DFT results

Calculations on AgIrHf4 (space group P4/mmm, No. 123) with mBEEF yield a density of states within about 0.4 eV of the Fermi energy of 0.544 states/eV per atom.
Calculations on Rh4TiMg3 (space group P4/mmm, No. 123) with HSE yield a density of states within about 0.4 eV of the Fermi energy of 0.313 states/eV per atom.
Calculations on NbTaHf2C4 (space group I4/mmm, No. 139) with mBEEF yield a density of states within about 0.4 eV of the Fermi energy of 0.266 states/eV per atom.
With SOGGA11, we obtain for Ni2Ru2Mo (space group Fmm2, No. 42) a density of states within about 0.4 eV of the Fermi energy of 1.303 states/eV per atom.
With GGA-PBEsol, we obtain for a tungsten dopant on a vanadium site (site 2 of 4) in AlV8Nb3 (space group P3m1, No. 156) (1 in 24) a density of states within about 0.4 eV of the Fermi energy of 1.094 states/eV per atom.
Calculations on Ti3Al4C6 (space group R-3m, No. 166) with HSE yield a density of states within about 0.4 eV of the Fermi energy of 0.117 states/eV per atom.
With AM05, we obtain for a tungsten dopant on an aluminum site in Al2CuO4 (space group Fd-3m, No. 227) (1 in 16) a density of states within about 0.4 eV of the Fermi energy of 0.454 states/eV per atom, a spin polarisation near the Fermi level of -61.67 %, a total spin moment per cell of 5 μ_B and a largest local magnetic moment (spin contribution) of 0.487 μ_B.
Calculations on Cu6PtPdMg4 (space group R-3m, No. 166) (1 + 1 superlattice) with HSE yield a density of states within about 0.4 eV of the Fermi energy of 0.212 states/eV per atom.
Calculations on Hf2RuSi2 (space group C2/m) with HSEsol yield a density of states within about 0.4 eV of the Fermi energy of 0.327 states/eV per atom.
Calculations on neutral silicon on the copper site (6-fold site) in Cu6CaSi2 (space group P4/mmm, No. 123) (36-atom cell) with r²SCAN yield a density of states within about 0.4 eV of the Fermi energy of 0.283 states/eV per atom.
With DFT-LDA, we obtain for Sn4S4SeTe3 (space group P3m1, No. 156) (+2% biaxial strain in the (0001) plane) a density of states within about 0.4 eV of the Fermi energy of 0.296 states/eV per atom.
With GGA-PBEsol, we obtain for a neutral vacancy on the yttrium sublattice in ZnRu2YLa (space group Imm2, No. 44) (30-atom cell) a density of states within about 0.4 eV of the Fermi energy of 0.697 states/eV per atom.
Calculations on a palladium dopant on an aluminum site (site 3 of 3) in Al5W (space group P6322, No. 182) (1 in 30) with HSE (remark: doubtful: the average over energy may be far from the value at the Fermi level itself, and can even change the other way) yield a density of states within about 0.4 eV of the Fermi energy of 0.163 states/eV per atom.
Calculations on a neutral vacancy on the palladium sublattice (next to 9 Pd and 3 Pt) in Pd5Pt2 (space group C2/m, No. 12) (28-atom cell) with r²SCAN yield a density of states within about 0.4 eV of the Fermi energy of 1.559 states/eV per atom.
With v2-sregTM, we obtain for RuSn2 (space group I4/mcm) a density of states within about 0.4 eV of the Fermi energy of 0.661 states/eV per atom.
With GGA-PBEsol, we obtain for an antimony dopant on a bismuth site in BiCuPd6 (space group P4/mmm, No. 123) (1 in 4) a density of states within about 0.4 eV of the Fermi energy of 0.899 states/eV per atom.
With HSE, we obtain for an arsenic dopant on a nitrogen site (site 3 of 4) in Al3Ga2N4P (space group R3m, No. 160) (1 in 12) a density of states within about 0.4 eV of the Fermi energy of 0.034 states/eV per atom.
Calculations on Sr6LiMgIn4 (space group C2/m) (-1.5% uniaxial strain along [100]) with HISS yield a density of states within about 0.4 eV of the Fermi energy of 0.592 states/eV per atom.
Calculations on Cd substituting for Mg in MgScCu2 (space group Fm-3m) (1 in 8) with PBEsol+SOC yield a density of states within about 0.4 eV of the Fermi energy of 0.625 states/eV per atom.
Calculations on Hg substituting for Ga in Sc5Pt4Ga (space group P4/mmm) (1 in 4) with r²SCAN yield a density of states within about 0.4 eV of the Fermi energy of 0.562 states/eV per atom.
With GGA-PBEsol, we obtain for GaAlSr6O2 (space group I4/mmm, No. 139) a density of states within about 0.4 eV of the Fermi energy of 0.705 states/eV per atom.
Calculations on Si substituting for C (site 2 of 2) in Ti3MoC3 (space group Cmcm) (1 in 12) with GGA-PBEsol yield a density of states within about 0.4 eV of the Fermi energy of 0.419 states/eV per atom.
With HSE, we obtain for In7Pd3 (space group Im-3m, No. 229) a density of states within about 0.4 eV of the Fermi energy of 0.211 states/eV per atom.
With r2SCAN+SOC, we obtain for a neutral Mg vacancy in MgScPd4Sn2 (space group R-3m) (32-atom cell) a density of states within about 0.4 eV of the Fermi energy of 0.435 states/eV per atom.